Within LDA, ordered BSi1.5Ge0.5P (C2) is found to have a computed Eg of 0.34 eV. Bi2NaSbO6 (R3) was studied in HSE06, where its computed Eg equals 4.36 eV. Ag3Pt (Pm-3m) (at 8 GPa) was studied in TPSS, where its computed Eg equals 0.00 eV. Within HSE06+D3(BJ), elemental sulfur (P21/c) (at 8 GPa) is found to have a computed Eg of 2.78 eV. When S (Fddd) at ambient pressure is measured, the band gap is 2.5 eV.